Formula & Symmetry & Theory & Result \\
\hline
ScZr2Ru3 & P4/mmm & r2SCAN meta-GGA & resistivity times mean free path along worst axis 15.8 ×10⁻¹⁶ Ω m² \\
Sc$_{6}$AsN$_{2}$S$_{3}$ & C2/m, no. 12 & r2SCAN meta-GGA & resistivity times mean free path along worst axis 47.3 ×10⁻¹⁶ Ω m² \\
Sc$_{3}$AuZn$_{2}$ & P4/mmm, no. 123 & r2SCAN meta-GGA & resistivity times mean free path along worst axis 15.5 ×10⁻¹⁶ Ω m² \\
Ba$_{6}$AsSe$_{2}$Br$_{3}$ & C2/m, no. 12 & r²SCAN+rVV10 & resistivity times mean free path along worst axis 33.1 ×10⁻¹⁶ Ω m² \\
La6As2P3Se & C2/m & r²SCAN+rVV10 & resistivity times mean free path along worst axis 46.7 ×10⁻¹⁶ Ω m² \\
Sc$_{7}$Ru$_{3}$ & C2/m, no. 12 & r2SCAN meta-GGA & resistivity times mean free path along worst axis 28.1 ×10⁻¹⁶ Ω m² \\
AgPtAuO4 & Imma & r2SCAN meta-GGA & resistivity times mean free path along worst axis 827 ×10⁻¹⁶ Ω m² \\
Sr$_{3}$PtAu & Cmmm, no. 65 & r2SCAN meta-GGA & resistivity times mean free path along worst axis 62.0 ×10⁻¹⁶ Ω m² \\
Rh$_{3}$SiB & P2$_{1}$/m, no. 11 & r2SCAN meta-GGA & resistivity times mean free path along worst axis 21.4 ×10⁻¹⁶ Ω m² \\
Sr$_{6}$NiRh & C2/m, no. 12 & r²SCAN+rVV10 & resistivity times mean free path along worst axis 50.5 ×10⁻¹⁶ Ω m²; spin polarisation of current -8 % \\
Bi$_{4}$As$_{3}$ & R$\bar{3}$m, no. 166 & r²SCAN+rVV10 & resistivity times mean free path along worst axis 12.4 ×10⁻¹⁶ Ω m² \\
Ba$_{2}$Au$_{3}$Sb & Fmmm, no. 69 & r2SCAN meta-GGA & resistivity times mean free path along worst axis 183 ×10⁻¹⁶ Ω m² \\
RhPt2B & Cm & r2SCAN meta-GGA & resistivity times mean free path along worst axis 15.0 ×10⁻¹⁶ Ω m² \\
MgIn$_{2}$ & Immm, no. 71 & r2SCAN meta-GGA & resistivity times mean free path along worst axis 9.57 ×10⁻¹⁶ Ω m² \\
Y$_{3}$Cu$_{2}$Zn$_{4}$ & C2/m, no. 12 & r2SCAN meta-GGA & resistivity times mean free path along worst axis 12.8 ×10⁻¹⁶ Ω m² \\
Ta$_{2}$Nb$_{5}$Mo$_{4}$ & C2/m, no. 12 & r2SCAN meta-GGA & resistivity times mean free path along worst axis 10.0 ×10⁻¹⁶ Ω m² \\
HfNiAs & P$\bar{6}$m2, no. 187 & r2SCAN meta-GGA & resistivity times mean free path along worst axis 13.9 ×10⁻¹⁶ Ω m² \\
MgRhGa & I4mm, no. 107 & r2SCAN meta-GGA & resistivity times mean free path along worst axis 13.7 ×10⁻¹⁶ Ω m²; spin polarisation of current 30 % \\
Li$_{2}$MgSbS$_{4}$ & Imma, no. 74 & r2SCAN meta-GGA & resistivity times mean free path along worst axis 37.5 ×10⁻¹⁶ Ω m² \\
La$_{2}$PtSn$_{4}$ & Amm2, no. 38 & r2SCAN meta-GGA & resistivity times mean free path along worst axis 38.0 ×10⁻¹⁶ Ω m² \\
PtVS$_{2}$ & R$\bar{3}$m, no. 166 & r2SCAN meta-GGA & resistivity times mean free path along worst axis 37.3 ×10⁻¹⁶ Ω m² \\
HoOs2Si2 & I4/mmm & r2SCAN meta-GGA & resistivity times mean free path along worst axis 13.9 ×10⁻¹⁶ Ω m² \\
LaMg4Ir2 & P42/mnm & r2SCAN meta-GGA & resistivity times mean free path along worst axis 26.4 ×10⁻¹⁶ Ω m² \\
Ca$_{2}$Cu$_{17}$ & R$\bar{3}$m, no. 166 & r2SCAN meta-GGA & resistivity times mean free path along worst axis 13.9 ×10⁻¹⁶ Ω m² \\